First-principles data

crystal, space group, system, method, 50% thermal conductivity accumulation frequency [cm-1], 90% thermal conductivity accumulation frequency [cm-1]
Ba3Sr2Si2N6, C2/c, at a temperature of 300 K, r2SCAN meta-GGA, 45, 184